We ran r2SCAN meta-GGA on Ir₃Co₄Rh (P4mm) (remark: doubtful) and found that its conventional cell volume (Z = 1) is 101.2 Å³ and its volume per atom is 12.65 Å³.
We ran MACE-MPA-0 (machine-learned potential) on LiYAuGa (F-43m) and found that its conventional cell volume is 299.2 Å³, its number of formula units Z is 4 and its volume per atom is 18.70 Å³.
When ordered Ti₀.₇₅Hf₀.₂₅ (P6₃/mmc) is calculated with PET-OMAD-S (machine-learned potential), the conventional cell volume (8 atoms) is 143.8 Å³ and the volume per atom is 17.98 Å³.
When C₁₁H₁₇CdCl₂N₃ (P1̄) is calculated with r2SCAN+rVV10, the conventional cell volume is 677.3 Å³, the number of atoms in the cell is 68 and the volume per atom is 9.960 Å³.
We ran r2SCAN meta-GGA on CoIr2Zn (R3m) and found that its conventional cell volume (hexagonal axes, 12 atoms) is 160.1 Å³.
When BiGeSe₄ (P1̄) is calculated with r2SCAN+rVV10, the conventional cell volume (12 atoms) is 360.2 Å³.
We ran r2SCAN+U on Rb₆Fe₆SnSi₁₇O₄₈ (P1) and found that its conventional cell volume is 1193 Å³ and its number of formula units Z is 1.
We ran SCAN on BaLa₂In₂S₇ (Pbam) and found that its conventional cell volume (Z = 2) is 594.2 Å³.